| Formula | Space group | Case | Functional | Remark | Result | measured |
|---|---|---|---|---|---|---|
| RaScAtO$_6$ | P312, trigonal | - | r²SCAN | - | m* of holes parallel to the (001) plane 4.5 m0; m$_h$* along c 2.1 m0 | - |
| Ca$_3$Pd$_2$Au$_2$ | C2/m, monoclinic | - | r²SCAN | - | worst-axis ρ$_{0λ}$ 22.7 ×10⁻¹⁶ Ω m² | - |
| LaIrIn$_2$ | Cmcm, orthorhombic | - | r²SCAN | - | single-crystal elastic constant C44 44.9 GPa; single-crystal elastic constant C55 65.0 GPa; single-crystal elastic constant C66 10.1 GPa | - |
| ThFe$_4$P$_{12}$ | Im-3, cubic | - | r²SCAN | - | phonon free energy F$_{ph}$(50 K) 58 meV atom⁻¹; phonon free energy F$_{ph}$(100 K) 57 meV atom⁻¹; phonon free energy F$_{ph}$(200 K) 50 meV atom⁻¹; phonon free energy F$_{ph}$(298 K) 35 meV atom⁻¹; phonon free energy F$_{ph}$(600 K) -51 meV atom⁻¹; phonon free energy F$_{ph}$(1000 K) -221 meV atom⁻¹ | - |
| Fe(NH$_3$)$_2$C$_2$O$_4$ | C2/c, monoclinic | - | r²SCAN+U+rVV10 | - | modulus of rigidity 5.7 GPa; Young's modulus of elasticity 16.0 GPa; ν 0.39; mass density 1.93 g cm⁻³; K 22.4 GPa; A^U 3.9 | - |
| Ta$_3$BC$_2$ | Pmmm, orthorhombic | - | r²SCAN | - | volume per atom 11.2 Å³ per atom | - |
| LuSc2S4 | C2/m | - | GGA-PBEsol | - | minimum optical phonon frequency ω$_{min}$ at the Γ point (imaginary modes negative) 117.2 1/cm | - |
| MnPd$_4$PtAs | P4/mmm, tetragonal | - | r²SCAN | - | magnitude of the As quadrupole coupling constant 15.1 MHz; highest ν$_{NQR}$(As) 7.53 MHz | - |
| Sr$_2$PtGe$_2$ | C2/m, monoclinic | - | r²SCAN | - | volume per atom 25.8 Å³ per atom | - |
| Ca$_4$BiAsN | I4mm, tetragonal | - | r²SCAN+rVV10 | - | unscreened Drude plasma energy 2.47 eV; minimum unscreened plasma energy over polarizations 2.02 eV; lowest-energy plasmon 1.59 eV; photon-energy span of the clear window above the plasmon 1.11 eV; solar absorptance α$_s$ (opaque) 68 %; daylight transmission at 10 nm thickness 92 % | - |
| Mo4SnGeC2 | P-6m2 | on the lattice of Mo4AlGeC2 | r²SCAN | - | average nearest-neighbor distance ⟨d$_{NN}$⟩ 2.264 Å; average Sn-site bond length (12 nearest neighbors) 2.982 Å | - |
| calcium gluconate | C2, monoclinic | mobile electrons | r²SCAN with spin–orbit coupling | The electrons are so heavy that they may hop rather than move in bands, which the calculation assumes | maximum PF/τ at 300 K 4.7 ×10¹⁰ W/(m K² s); maximum PF/τ at 600 K 5.0 ×10¹⁰ W/(m K² s); maximum PF/τ at 900 K 4.6 ×10¹⁰ W/(m K² s) | - |
| GaTeS | Cmcm | at 4.5 GPa | r²SCAN | - | density of states within about 0.2 eV of the Fermi energy 0.285 states/eV per atom | - |
| Mg$_2$PdO$_4$ | Cmmm, orthorhombic | - | HSE | - | computed minimum direct energy gap 3.514 eV | - |
| Rb$_2$NbSeI$_2$Br$_3$ | Fmm2, orthorhombic | - | GGA-PBEsol | without LO-TO splitting | highest-frequency Γ mode without LO–TO splitting 337 1/cm | - |
| Sc2Ga2AlN5 | C2/m | - | HSE | - | lattice parameter a 10.02 Å; b lattice parameter 3.028 Å; unit-cell edge length c 7.430 Å | - |
| rhombohedral KNdS$_2$(10-14) on top of tetragonal BaTiO$_3$(210) | - | - | r²SCAN+rVV10 | - | work of separation 1.24 J/m^2; shortest nearest-neighbour distance across the interface 2.40 Å; interface dipole Δ -0.109 eV | - |
| Nb$_{15}$MoO$_{40}$F | C2, monoclinic | - | r²SCAN | - | average QTAIM atomic volume of Nb 9.3 Å3; average QTAIM atomic volume of Mo 10.4 Å3; average QTAIM atomic volume of O 15.2 Å3; average QTAIM atomic volume of F 13.2 Å3 | - |
| KLa$_9$Si$_6$O$_{26}$ | P3, trigonal | - | r²SCAN | - | V$_{zz}$(K) -2.00 ×10²¹ V/m²; EFG asymmetry (K) 0.00; magnitude of the K quadrupole coupling constant 2.92 MHz; highest ν$_{NQR}$(K) 1.46 MHz | - |
| stannite Cu2ZnGeS4 | I-42m | at 300 K | r²SCAN | - | a-axis lattice thermal conductivity 9.7 W/(m·K); lattice thermal conductivity along the b axis 9.7 W/(m·K); κ$_L$ along c 8.3 W/(m·K) | - |
| (1 1 0)-oriented SrZrPd$_2$ surface | P4/mmm, tetragonal | thickness t = 9.6 Å | LDA | doubtful: it includes the strain energy of another functional's geometry | γ$_{surf}$ 1.18 J/m^2 | - |
| SrCdCu$_2$As$_2$ | P-3m1, trigonal | - | GGA-PBEsol | - | elastic modulus C$_{33}$ 84.47 GPa; elastic modulus C$_{44}$ 18.11 GPa; Voigt-Reuss-Hill Poisson ratio ν$_{VRH}$ 0.356; longitudinal sound velocity v$_l$ (polycrystalline) 3.906 km/s; transverse wave speed c$_T$ in a polycrystalline solid 1.847 km/s; elastic Debye temperature θ$_D$ 231.7 K | - |
| tungsten dinitride | P6$_4$22, hexagonal | - | GGA-PBEsol | doubtful | direction-averaged optical dielectric constant 10.42; long-wavelength refractive index n$_∞$ averaged over polarisation directions 3.228 | - |
| HgCd$_3$S$_2$Te$_2$ | P3m1, trigonal | at the lattice parameters of HgZn$_3$S$_2$Te$_2$ | HSE | - | computed minimum direct energy gap 0.632 eV | - |
| La$_2$InSn | Amm2, orthorhombic | - | r²SCAN | - | volume magnetization μ$_{0M}$ 0.088 T; spin polarization P at the Fermi energy 15 % | - |
| AcZrAsO$_2$ | Cmcm, orthorhombic | - | r²SCAN | - | solar absorptance α$_s$ (opaque) 73 %; daylight transmission at 10 nm thickness 66 %; width of the hyperbolic frequency range 0.00 eV; average interband dielectric loss factor ε″ over the 800–2500 nm band 6.3 | - |
| 4H-SiC/Be$_{0.8}$Al$_{0.2}$O$_{1.1}$ interface | - | - | r²SCAN with hybrid band edges | a learned potential made the glass; this method failed a lab check: barrier for electrons | E$_c$(Be$_{0.8}$Al$_{0.2}$O$_{1.1}$) - E$_c$(4H-SiC) 1.802 eV | - |
| PrPdSb | P6$_3$/mmc, hexagonal | - | r²SCAN | 4f levels left out | computed energy gap including spin-orbit interaction 0.00 eV | - |
| CaGdCuSeS$_2$ | Cmcm, orthorhombic | - | r²SCAN shifted to the HSE06 gap | - | n$_∞$ 2.51; electronic part of the relative permittivity (ε$_{el}$) 6.29; index of refraction at 589 nm 2.70; Δn (long-wavelength limit) 0.079; refractive-index anisotropy at 589 nm 0.095; direct-transition absorption onset at α = 1 × 10⁴ cm⁻¹ 2.62 eV | - |
| Co$_6$Ge$_2$Si | Amm2, orthorhombic | - | r²SCAN | - | single-crystal elastic constant C44 83.4 GPa; single-crystal elastic constant C55 109 GPa; single-crystal elastic constant C66 87.4 GPa | - |
| 2H-copper gallium oxide | - | - | r²SCAN+U | - | mass density 6.28 g cm⁻³; E$_{hull}$ (compound itself excluded from the hull) -27 meV atom⁻¹ | CuGaO2 (R-3m): density = 6.034 g/cm³ (X-ray) |
| HfTiMo$_4$ | F-43m, cubic | - | r²SCAN | - | average QTAIM charge of Hf 1.41 e; average QTAIM charge of Ti 1.33 e; average QTAIM charge of Mo -0.68 e | - |